{"formula": "YbAu3Ga7", "sg": "R-3c", "xc": "DFT-r2SCAN", "mean Bader charge on ytterbium atoms [e]": 1.48, "mean Bader charge on gold atoms [e]": -1.19, "mean Bader charge on gallium atoms [e]": 0.30}
{"formula": "La8IrSn2", "sg": "C2/m", "xc": "DFT-r2SCAN", "mean Bader charge on lanthanum atoms [e]": 0.79, "mean Bader charge on iridium atoms [e]": -2.47, "mean Bader charge on tin atoms [e]": -1.91}